Computed values

| Formula | Symmetry | Case | Method | Remark | Result |
|---|---|---|---|---|---|
| (001)-oriented ScSbS₃ surface | P2₁/m, #11 | - | r²SCAN+D4 | - | surface ionization energy 5.77 eV |
| RbZnBrCl₂ | P2₁/m, #11 | - | hybrid DFT (HSE06) | - | calculated band gap 5.56 eV |
| BaTmFe₂O₅ | Pmma, #51 | - | r²SCAN+U | 4f moments left out | net magnetic moment 0.00 μB/atom |
| K₂Se₃ | Cmc2₁, #36 | - | r²SCAN + spin-orbit coupling | The undoped crystal's own electrons and holes change the coefficient by 10 μV/K or more up to 10¹⁹ per cm³ at 900 K, and the second set's often at heavier doping and lower temperature too. Those values, of which some even have their sign reversed, hang on the gap, and on giving electrons and holes the same relaxation time. r2SCAN usually makes a gap too narrow. HSE06 gives these bands a gap of 1.49 eV | undoped Seebeck coefficient (a, 600 K) -714 μV/K; undoped Seebeck coefficient (a, 900 K) -525 μV/K; undoped Seebeck coefficient (b, 600 K) 150 μV/K; undoped Seebeck coefficient (b, 900 K) 138 μV/K; undoped Seebeck coefficient (c, 600 K) -443 μV/K; undoped Seebeck coefficient (c, 900 K) -372 μV/K |
| CrOs₃ | Pmmn, #59 | - | HISS | - | elastic Debye temperature 483.6 K |
| C₉H₉NO₅S | P1̄, #2 | - | r²SCAN+rVV10 shifted to the HSE06 gap | - | refractive index at long wavelengths 1.81; electronic permittivity 3.29; refractive index at 589 nm 1.88; birefringence at long wavelengths 0.449; birefringence at 589 nm 0.533; Abbe number 15 |
| Si₃C | P4̄m2, #115 | - | r²SCAN + spin-orbit coupling | The undoped crystal's own electrons and holes change the coefficient by 10 μV/K or more up to 10²⁰ per cm³ at 300 K, up to 10²¹ at 600 K and up to 10²¹ at 900 K, and the second set's often at heavier doping and lower temperature too. Those values hang on the overlap, and on giving electrons and holes the same relaxation time. r2SCAN can close a real gap. HSE06 gives these bands no gap | undoped Seebeck coefficient (300 K) 12 μV/K; undoped Seebeck coefficient (600 K) 34 μV/K; undoped Seebeck coefficient (900 K) 50 μV/K |
| Pr₄O₄S₃ | Amm2, #38 | - | DFT (r2SCAN) | 4f levels left out | energy above hull 15 meV/atom; density 5.59 g/cm³ |
| PtAuTe₄ | C2/m, #12 | - | r²SCAN+rVV10 | - | volume 25.5 Å³/atom |
| YNiRh₂B | P4/mmm, #123 | - | DFT (r2SCAN) | - | field gradient Vzz (Rh) -4.95 ×10²¹ V/m²; field gradient's asymmetry (Rh) 0.58; field gradient Vzz (B) 0.08 ×10²¹ V/m²; field gradient's asymmetry (B) 0.00; quadrupole coupling size (B) 0.074 MHz; highest NQR line (B) 0.037 MHz |
| BaPdCl₄ | Pbcn, #60 | - | r²SCAN+rVV10 | - | elastic constant (C44) 11.7 GPa; elastic constant (C55) 14.3 GPa; elastic constant (C66) 7.7 GPa |
| Ag₂Au₄Ga₃ | Cmce, #64 | - | DFT (r2SCAN) | - | plasma frequency 5.28 eV; rms Fermi velocity 7.73 ×10⁵ m/s; resistivity times mean free path 14.4 ×10⁻¹⁶ Ω m²; lowest plasma frequency 4.92 eV; highest plasma frequency 5.68 eV; resistivity times mean free path along best axis 12.7 ×10⁻¹⁶ Ω m² |
| Ga(010) contact to WSe₂ monolayer | - | - | r²SCAN+rVV10 | - | unrelaxed work of separation 0.418 J/m²; spacing 3.00 Å; work function of the contact 4.72 eV |
| CrPt₃/GaN(0001) metal-semiconductor junction | - | - | r²SCAN with HSE06 band edges | this method failed its lab check | electron barrier 1.43 eV; hole barrier 1.72 eV |
| SrSiH₆ | R3̄m, #166 | - | DFT (r2SCAN) | - | energy above hull 6 meV/atom; cohesive energy 2.83 eV/atom; density 2.59 g/cm³ |
| VCo₃ | Pm3̄m, #221 | W_V defect, 1 in 8 | HSEsol | - | density of states within about 0.4 eV of the Fermi level 0.391 states/eV per atom |
| baddeleyite-type HfO₂ | - | In_Hf–Sc_Hf center | hybrid DFT (HSE06) | - | binding energy (positive if they attract) (Fermi level at mid-gap) -0.17 eV; binding energy (positive if they attract) (Fermi level at the conduction band's bottom) -0.17 eV; binding energy (positive if they attract) (between neutral defects) 0.20 eV |
| NaPbBr2Cl | Cmcm | - | r²SCAN shifted to the HSE06 gap + spin-orbit coupling | - | refractive index at long wavelengths 2.11; electronic permittivity 4.43; refractive index at 589 nm 2.20; birefringence at long wavelengths 0.127; birefringence at 589 nm 0.166; Abbe number 15 |
| Ca2Mg3Ag4 | Cmce | - | DFT (r2SCAN) | - | resistivity times mean free path along worst axis 17.6 ×10⁻¹⁶ Ω m² |
| theta-Al₂O₃ | C2/m, #12 | Hf_Al–Hf_Al center | PBE0 | - | transition level above valence band (+2/+1) 5.13 eV; transition level above valence band (+1/0) 5.61 eV |
| Rb₄WS₅ | P2₁/m, #11 | - | DFT (r2SCAN) | - | density 3.20 g/cm³; energy above competing phases 42 meV/atom; cohesive energy 3.71 eV/atom |
| Cu₅RuO₄ | P2₁/m, #11 | - | DFT (r2SCAN) | the magnetic order is undecided | largest atomic moment 1.06 μB; magnetisation 0.00 T; size of the spin polarisation at Fermi level 0.00 %; lead of parallel spins over the best other order -51 meV per magnetic atom |
| Bi₁₁Co₂O₂₀ | P1, #1 | - | r²SCAN+U shifted to the HSE06 gap | - | calculated onset above band gap 0.10 eV; onset of direct absorption at 10 per μm 3.26 eV; direct absorption at 589 nm 0.00 per μm; efficiency of an ideal solar cell 0.5 μm thick by direct absorption 15.8 % |
| Ca₂PdZn₃Al₄ | P4̄m2, #115 | - | DFT (r2SCAN) | - | volume 19.1 Å³/atom |